DFT results

orthorhombic IrPt3 (space group Pmmm) | PET-OMAD-S (machine-learned potential) | min. optical phonon freq. at Γ (imag. as negative): 90.54 1/cm | mean linear thermal expansivity at room temperature: 6.709 ×10⁻⁶ K⁻¹ | overall Grueneisen parameter (T = 300 K): 2.178 | heat capacity at constant pressure (300 K): 97.68 J/(mol K) | S_298.15: 153.80 J/(mol K)
cubic VWCr2 (space group Fm-3m) | PET-OMAD-S (machine-learned potential) | min. optical phonon freq. at Γ (imag. as negative): 223.8 1/cm | mean linear thermal expansivity at room temperature: 6.762 ×10⁻⁶ K⁻¹ | overall Grueneisen parameter (T = 300 K): 1.680 | heat capacity at constant pressure (300 K): 90.64 J/(mol K) | S_298.15: 100.96 J/(mol K)